According to r2SCAN+D3(BJ)-ATM+SOC, Ga2InAs3 (P3m1) has a unit cell volume of 146.1 Å³ and a number of formula units Z of 1. According to PET-OMat-S (machine-learned potential), Cl5 Cr1 K2 O1 (#8) has a conventional cell volume of 502.2 Å³ and a number of formula units Z of 2. According to r2SCAN+SOC, Bi1 Br4 Cd1 Cl2 In1 (#5) has a cell volume V (Z = 2) of 625.5 Å³. According to PET-OMat-S (machine-learned potential), Li2Mn3VO8 (R-3m) has a unit-cell volume (hexagonal axes, 42 atoms) of 447.6 Å³ and a volume per atom of 10.66 Å³.